With PET-OMAD-S+D3(BJ) (machine-learned potential), we obtain for ordered Mg0.2Cd0.8S (I-4, #82) a volume per atom of 23.6 Å^3/atom.